Crystal  Symmetry  Theory  Remark  Magnetic moment [μB per formula unit]
orthorhombic MnB4  Pnnm  MS0  other calculations of this phase find no net moment  0.63
Li3MgN  P-3m1  DFT (r2SCAN)  -  0.00